{"compound": "Hf7ZrO16 (hafnium zirconium oxide)", "space_group": "P1, no. 1", "method": "HSE06", "mean atomic volume [Å^3/atom]": 11.2}